With r²SCAN, we obtain for ZrSc2N3 in I4/mmm, no. 139 a total spin moment of 0.00 μB/formula unit.
With r²SCAN, we obtain for aluminum selenide in Cc, no. 9 a magnetic moment per formula unit of 0.00 μB.